Simulation summary

r²SCAN run on YAuRu2O6 [Cm] finished: Fermi-level spin polarization magnitude = 34 %